Mg2In3 (R-3m, No. 166) by DFT (r2SCAN) -> minimum Mg–In interatomic distance 3.04 angstrom
Rh2PtZn (Cm, No. 8) by DFT (r2SCAN) -> atomic volume 14.0 Å³/atom
PbVO(PO4) (P-1, No. 2) by r²SCAN+U -> total magnetic moment per atom 0.00 μB per atom
AuAg2Zn (P4/mmm, No. 123) by DFT-PBEsol -> Debye characteristic temperature from elastic data 217.2 K
RbCuO2 (Cmcm, No. 63) by hybrid DFT (HSE06) -> theoretical min. direct gap 3.42 eV, theoretical Eg^SOC 3.02 eV
PdPt2Al2 (P4/mbm, No. 127) by DFT (r2SCAN) -> theoretical VBM–CBM gap 0.00 eV
YGaSn (P3m1) by DFT (r2SCAN) -> unscreened intraband plasma energy 1.55 eV, energy of the lowest plasmon mode 13.90 eV, αs (opaque sample) 46 %, daylight transmittance of a 10 nm film 22 %, spectral width of the hyperbolic regime 0.00 eV, average interband contribution to Im(ε) in the 800–2500 nm range 33
MnGaSn (I4/mmm), (110) surface, ending in GaSn over Mn by DFT (r2SCAN) -> vacuum work function 4.14 eV
Ta3Ru2Pt (Pmma, No. 51) by DFT (r2SCAN) -> absorptive part of the interband relative permittivity at 0.5 eV 75, absorptive part of the interband relative permittivity at 0.75 eV 49, absorptive part of the interband relative permittivity at 1 eV 37, absorptive part of the interband relative permittivity at 1.25 eV 33, absorptive part of the interband relative permittivity at 1.5 eV 31, absorptive part of the interband relative permittivity at 2 eV 26
Mg2CdTe3 (Cc, No. 9) by r²SCAN+rVV10 -> average electron effective mass 0.19 m_e
RbKAgF6 (Cm, No. 8), at 300 K by DFT (r2SCAN) -> median phonon MFP for thermal transport 6.2 nm, median velocity of the phonons responsible for heat conduction 1.8 km/s, median heat-carrier lifetime 3.4 ps
C24H20BNa (I-42m, No. 121) by hybrid DFT (HSE06) -> theoretical min. direct gap 4.83 eV, theoretical Eg^SOC 4.71 eV
NaCuTe (P4/nmm) by r²SCAN shifted to the HSE06 gap -> theoretical absorption onset energy minus bandgap 0.07 eV, direct optical absorption onset E_onset at 10 μm⁻¹ 2.58 eV, absorption coefficient at 589 nm from direct transitions 2.5 per μm, ideal solar cell efficiency η (thickness L = 0.5 μm, direct absorption) 25.5 %
Ni (111)/Si3N4 (0001) (α-silicon nitride type) by r²SCAN+rVV10 -> interfacial distance 1.49 angstrom
MgZr2N (R-3m), (10-11) surface, ending in Mg over Zr by DFT (r2SCAN) -> vacuum work function 3.70 eV
C8H14CuN4O8 (P21/c, No. 14) by r²SCAN+rVV10 -> heat of formation -0.58 eV atom⁻¹
B33 HfNi (Cmcm) by PET-OMAD-S (machine-learned potential) -> atomic volume 15.8 Å³/atom
Be4SO7 (F-43m, No. 216) by DFT-PBEsol -> bulk modulus B0 204 GPa
NaAlH4 (Cmcm) by PET-MAD-S 1.6+D3(BJ) (machine-learned potential) -> shear modulus (VRH average) 7.90 GPa, Young's modulus (Voigt–Reuss–Hill average) 20.23 GPa, Poisson's ratio νH in the Hill approximation 0.280, speed of sound (longitudinal, polycrystalline) 4.669 km/s, transverse wave speed cT in a polycrystalline solid 2.582 km/s, Debye characteristic temperature from elastic data 368.0 K
Ti3InN (Pm-3m, No. 221), +4.5% uniaxial strain along [001] by AM05 -> lowest zone-center optical phonon frequency (negative if imaginary) 165.0 1/cm
Li2Ba2SbAs (P-6m2, No. 187), H interstitial defect by hybrid DFT (HSE06) -> ε(-/+) − Ev 0.51 eV, Ec − ε(-/+) 0.83 eV
Pt2Cu3Ga (Pmm2, No. 25) by DFT (r2SCAN) -> ρλ along the worst axis 14.3 ×10⁻¹⁶ Ω m²
CaRu2B6 (Immm, No. 71) by DFT (r2SCAN) -> density of states at the Fermi level 0.38 per eV per atom
Mn2FeSi (I4/mmm, No. 139) by DFT (r2SCAN) -> spontaneous magnetization 0.31 T, electron spin polarisation at εF 39 %
NiNF (P-3m1, No. 164) by r²SCAN+rVV10 and HSE06 -> total (electronic + ionic) dielectric constant 6.8
eta-AuSn4 (Ccce), +1.6% uniaxial strain along [100] by DFT-PBEsol -> lowest zone-center optical phonon frequency (negative if imaginary) 29.61 1/cm
Pd3ZnO6 (Cmmm, No. 65), -0.5% uniaxial strain along [010] by PBEsol+DMFT -> theoretical VBM–CBM gap 0.84 eV
IrSbTe (P213, No. 198) by G0W0 with spin-orbit coupling -> theoretical VBM–CBM gap 1.06 eV
C6H4CsNO3 (P21/c), Cl on O's site, site 4e at 0.14 0.49 0.16 by r²SCAN+rVV10 with HSE06 band edges (remark: further charges may be stable) -> zero-phonon energy for electron capture at a centre of charge +1 1.97 eV, structural relaxation energy after a defect of charge +1 captures an electron 0.60 eV, avg. phonon energy (e⁻ capture at q = +1) 152 meV, classical activation energy for non-radiative electron capture by a centre of charge +1 0.78 eV, emission peak energy for radiative electron capture in charge state +1 1.37 eV
TlZn2Cl5 (Fd-3m) by hybrid DFT (HSE06) -> theoretical min. direct gap 4.96 eV, theoretical Eg^SOC 4.75 eV
MgPb4S4Se (Cm) by hybrid DFT (HSE06) -> theoretical largest energy gap near the Fermi level 0.844 eV, theoretical energy gap between occupied and unoccupied states 0.844 eV
Al3BS6 (P21/c, No. 14) by DFT (r2SCAN) -> mass per unit volume 2.05 g cm⁻³, E_coh 4.49 eV atom⁻¹